Simulation summary

Mg3FeO4 (C2/m, No. 12) by Meep, on r²SCAN+U with the gap of HSE06 → extinction ratio of the wire-grid polariser at a wavelength of 365 nm 0.1 dB, TM transmittance of the wire-grid polarizer at 365 nm 96 %